| Formula | Symmetry | Functional | Remark | Result |
|---|---|---|---|---|
| polonium sulfide (PoS) | P4₂/mmc | r²SCAN+rVV10 | - | volume per atom 31.5 A^3/atom |
| two-layer VPS₄ slab | - | r²SCAN+rVV10 | this method failed a lab check: work of separation | work of separation 0.250 J/m2 |
| Bi2 Ge2 S2 Te3 | R3m | HSE06 | - | calculated smallest valence-to-conduction band gap at the same k-point 1.020 eV |
| ordered MgSe₀.₅S₀.₅ | R3̄m | r²SCAN | - | K0 72 GPa |